Calculated properties

When ML WSSe (S side down)/nickel disilicide (111) is calculated with r²SCAN+rVV10, the unrelaxed work of separation is 0.360 J/m², the spacing is 3.13 Å, the work function of the contact is 4.548 eV and the change of vacuum level on adding the sheet is -0.732 eV. When the neutral germanium self-interstitial (Ge<sub>i</sub>) in Cd<sub>4</sub>SnGeO<sub>8</sub> in C2/m (28-atom supercell, referenced to the pure elements) is calculated with LDA (remark: doubtful: it includes the strain energy of another functional's geometry), the formation energy is 0.8 eV. When lanthanum-site zirconium (Zr<sub>La</sub>) in LaCuS<sub>2</sub> in P2<sub>1</sub>/c is calculated with HSE (remark: further charges may be stable), the transition level above valence band (+1/0) is 1.70 eV and the transition level below conduction band (+1/0) is 0.49 eV. We ran r²SCAN+rVV10 with HSE06 band edges on zirconium diboride (10-11)/barium hexafluorotitanate (01-12) (remark: this method failed a lab check: a barrier's change between two metals on one substrate) and found that its electron barrier is 0.663 eV and its hole barrier is 5.98 eV. We ran r²SCAN on a neutral sulfur monovacancy (V<sub>S</sub>) in BaCu<sub>3</sub>S<sub>3</sub> in R-3 (cell size N<sub>atoms</sub> = 28) and found that its density of states within about 0.4 eV of the Fermi level is 0.454 states/eV per atom. When Pt<sub>4</sub>NiAg in P4/mmm (spins antiparallel between neighbouring (110) planes) is calculated with r²SCAN, the density is 17.61 g/cm³ and the mean distance to the nearest neighbour is 2.678 Å. When Ti<sub>2</sub>Mo<sub>2</sub>C<sub>3</sub> in C2/m is calculated with r²SCAN, the shear modulus is 157 GPa and the Young's modulus is 385 GPa. When monoclinic Cu2CdGeSeS3 in No. 8 is calculated with HISS, the theoretical band gap by HISS is 1.90 eV and the theoretical excess of the least direct gap over the band gap by HISS is 0.00 eV. We ran GGA-PBEsol on ZnSn<sub>2</sub>C<sub>3</sub>N<sub>6</sub> in C2/m (16 GPa) and found that its volume is 11 Å³ per atom. We ran r²SCAN on CaPd<sub>3</sub>Ga<sub>2</sub> in P6/mmm (remark: metallic, and in good metals electrons carry most of the heat) and found that its bulk over shear modulus is 2.04, its longitudinal sound speed is 5.00 km/s, its transverse sound speed is 2.72 km/s, its mean sound speed is 3.04 km/s, its Debye temperature is 346 K and its minimum lattice thermal conductivity is 0.85 W/(m K). When the CrSn<sub>2</sub> (010) surface in Fddd (top layer a half layer of Cr<sub>2</sub>Sn<sub>2</sub>, then Sn, Sn, Cr<sub>2</sub>Sn<sub>2</sub> and Sn) is calculated with r²SCAN, the surface energy is 0.7 J/m². We ran HSE on a substitutionally disordered alloy of Pb<sub>0.257</sub>Ge<sub>0.743</sub>Te in R3m and found that its gaps to the conduction edge at other points (near k = (0.37, 0, 0.44)) is 1.18 eV and its gaps to the conduction edge at other points (zone-boundary point k = (0, 0, 1.5)) is 1.31 eV. We ran Boltzmann equation in r²SCAN on Sr<sub>2</sub>Fe<sub>3</sub>O<sub>3</sub>Se<sub>2</sub> in Pbam (remark: without scattering by spins) and found that its ratio of the lattice thermal conductivity in r2SCAN at 300 K in the best direction to that in the worst is 2.7, its lattice thermal conductivity in r2SCAN at 300 K in the worst direction is 1.33 W/(m K) and its mean lattice thermal conductivity at 300 K by the Boltzmann equation in r2SCAN is 2.33 W/(m K). When tetragonal TaNbCu3Ag3 in P4mm is calculated with GGA-PBEsol, the lowest optical phonon at the zone centre (negative if imaginary) is 33.35 cm⁻¹. When CoPt<sub>2</sub>Ni in Pmm2 is calculated with r²SCAN+rVV10, the magnetic moment is 0.9 μB per atom. In experiments on NbSbO4 (stibiocolumbite, Pna21), the refractive index is 2.3977 (single crystal, at 589 nm, least principal value). We ran r²SCAN on NbSbO<sub>4</sub> in Pnna (remark: has imaginary modes) and found that its electronic permittivity is 5.51, its refractive index is 2.35, its birefringence is 0.055, its reflectance below the gap is 0.162, its electronic polarisability is 11.9 Å³ per formula unit and its highest polar longitudinal frequency is 818 cm-1.